DFT results

anisotropic Eliashberg theory in PBEsol predicts that rhombohedral Pd₂CuSi₄ (R3̄m) has a critical temperature within the anisotropic Migdal–Eliashberg formalism of 6.4 K.